DFT results

Ag3IrAu2 in P4/mmm
functional: PBEsol
cell volume V (6 atoms): 97.38 Å³

ScPdAuZn in F-43m
functional: WC
cell volume V: 260.0 Å³
number of formula units Z: 4
volume per atom: 16.25 Å³

YGeSe in I4/mmm
functional: r²SCAN
cell volume V (12 atoms): 271.7 Å³
volume per atom: 22.64 Å³

Cd4HgTe5 in R3m
functional: Stillinger-Weber (force field)
cell volume V (hexagonal axes): 1018 Å³
number of formula units Z: 3
volume per atom: 33.93 Å³

CaPd2P4 in I4/mmm
functional: PBEsol
cell volume V: 260.2 Å³
number of formula units Z: 2

C14H14CdN4S2 in P21/c
functional: r²SCAN+rVV10
cell volume V: 784.7 Å³
number of formula units Z: 2

Ag2ClBr in Fmm2
functional: MACE-MPA-0 (machine-learned potential)
cell volume V: 1072 Å³
number of formula units Z: 8
volume per atom: 33.50 Å³

HfVTi2N4 in Pmm2
functional: OFR2
cell volume V: 77.90 Å³
number of formula units Z: 1